We ran r²SCAN+D4 on Ba4SeTe3 in Pmmm, No. 47 and found that its lowest optical phonon at the zone centre (negative if imaginary) is 44.01 cm⁻¹, its mean electronic relative permittivity is 5.224 and its long-wavelength refractive index (mean over directions) is 2.286.